formula  symmetry  functional  result
Pt4La3P4  Immm  DFT-r2SCAN  electrons per atom (filled shells, La 5d) 2.2; band centre from the Fermi level (filled shells, La 5d) -3.11 eV; electrons per atom (filled shells, La 4f) 0.2; band centre from the Fermi level (filled shells, La 4f) -2.42 eV; electrons per atom (filled shells, Pt 5d) 8.9; band centre from the Fermi level (filled shells, Pt 5d) -3.95 eV
SnTmLi  P63mc  DFT-r2SCAN  electrons per atom (filled shells, Tm 5d) 2.0; band centre from the Fermi level (filled shells, Tm 5d) -1.97 eV; electrons per atom (filled shells, Sn 5s) 1.4; band centre from the Fermi level (filled shells, Sn 5s) -7.39 eV; electrons per atom (filled shells, Sn 5p) 3.5; band centre from the Fermi level (filled shells, Sn 5p) -1.94 eV
Rb4AgI2Br  P2/m  r²SCAN+rVV10  electrons per atom (filled shells, Br 4p) 5.8; band centre from the valence band top (filled shells, Br 4p) -2.69 eV
Ta2CSe2  R-3m  r²SCAN+rVV10  electrons per atom (filled shells, Ta 5d) 3.8; electrons per atom (filled shells, C 2p) 3.4; band centre from the Fermi level (filled shells, C 2p) -5.08 eV; electrons per atom (filled shells, Se 4p) 4.3; band centre from the Fermi level (filled shells, Se 4p) -3.52 eV
Zr2Br3Cl3  P-62m  r²SCAN+rVV10  electrons per atom (filled shells, Zr 4d) 2.5; band centre from the valence band top (filled shells, Zr 4d) -4.30 eV; electrons per atom (filled shells, Br 4p) 5.3; band centre from the valence band top (filled shells, Br 4p) -4.56 eV; electrons per atom (filled shells, Cl 3p) 5.3; band centre from the valence band top (filled shells, Cl 3p) -5.50 eV
Sn2Cu2HfSc  P3m1  DFT-r2SCAN  electrons per atom (filled shells, Sc 3d) 2.0; band centre from the Fermi level (filled shells, Sc 3d) -2.23 eV; electrons per atom (filled shells, Hf 5d) 3.2; band centre from the Fermi level (filled shells, Hf 5d) -2.67 eV; electrons per atom (filled shells, Cu 3d) 9.7; band centre from the Fermi level (filled shells, Cu 3d) -3.88 eV
Ti10C9  C2/c  DFT-r2SCAN  electrons per atom (filled shells, Ti 3d) 2.7; electrons per atom (filled shells, C 2p) 3.4; band centre from the Fermi level (filled shells, C 2p) -3.14 eV
Al4Zn3Ba2Ge  P-4m2  DFT-r2SCAN  electrons per atom (filled shells, Ba 5p) 5.9; band centre from the Fermi level (filled shells, Ba 5p) -13.33 eV; electrons per atom (filled shells, Zn 3d) 10; band centre from the Fermi level (filled shells, Zn 3d) -7.36 eV; electrons per atom (filled shells, Al 3p) 2.8; band centre from the Fermi level (filled shells, Al 3p) -2.53 eV
C12H24Ba2Cl2N4NiO18  P-1  r²SCAN+U+rVV10  electrons per atom (filled shells, O 2p) 4.9; band centre from the valence band top (filled shells, O 2p) -3.62 eV; electrons per atom (filled shells, N 2p) 3.3; band centre from the valence band top (filled shells, N 2p) -4.46 eV; electrons per atom (filled shells, H 1s) 0.4; band centre from the valence band top (filled shells, H 1s) -6.77 eV
C12H12BiI3N2  P-1  r²SCAN+rVV10  electrons per atom (filled shells, N 2p) 3.5; band centre from the valence band top (filled shells, N 2p) -4.95 eV; electrons per atom (filled shells, H 1s) 0.7; band centre from the valence band top (filled shells, H 1s) -5.98 eV; electrons per atom (filled shells, C 2p) 2.8; band centre from the valence band top (filled shells, C 2p) -5.24 eV
Pd4Pt3Ga  C2/m  DFT-r2SCAN  electrons per atom (filled shells, Ga 4p) 2.1; band centre from the Fermi level (filled shells, Ga 4p) -4.94 eV
GaInMgO4  Imma  DFT-r2SCAN  electrons per atom (filled shells, Ga 4p) 0.8; band centre from the valence band top (filled shells, Ga 4p) -3.18 eV; electrons per atom (filled shells, O 2p) 5.1; band centre from the valence band top (filled shells, O 2p) -2.05 eV